tetragonal InMg2AgTe4 (space group I-42m, No. 121), temperature: 300 / Boltzmann equation in r2SCAN / κl,avg (300 K, phonon BTE, r2SCAN) 2.78 W/(m·K) / κ_lat along the lowest-conductivity axis (T = 300 K, BTE, r²SCAN) 2.66 W/(m·K) / κL anisotropy (max/min) at room temperature from the r²SCAN phonon BTE 1.07 / mean relative phonon linewidth at room temperature (r2SCAN) 1.5 %
monoclinic AlSi2ON3 (space group P21/m, No. 11), temperature: 300, grain: 20 / Boltzmann equation in r2SCAN / κl,avg (300 K, phonon BTE, r2SCAN) 118.81 W/(m·K) / κ_lat along the lowest-conductivity axis (T = 300 K, BTE, r²SCAN) 75.70 W/(m·K) / κL anisotropy (max/min) at room temperature from the r²SCAN phonon BTE 2.59 / ⟨Γ/ω⟩ (phonon BTE, r2SCAN, 300 K) 0.25 % / relative coherence contribution to the lattice thermal conductivity at room temperature (BTE, r2SCAN) 0.17 % / r2SCAN orientationally averaged lattice thermal conductivity κ_lat for 20 nm grains at room temperature 20.1 W/(m·K)
monoclinic Sn4AlInNa2 (space group P21, No. 4), temperature: 300 / Boltzmann equation in r2SCAN+rVV10 / κl,avg (300 K, phonon BTE, r2SCAN) 1.06 W/(m·K) / κ_lat along the lowest-conductivity axis (T = 300 K, BTE, r²SCAN) 0.95 W/(m·K) / κL anisotropy (max/min) at room temperature from the r²SCAN phonon BTE 1.24 / ⟨Γ/ω⟩ (phonon BTE, r2SCAN, 300 K) 3.09 % / relative coherence contribution to the lattice thermal conductivity at room temperature (BTE, r2SCAN) 10.86 %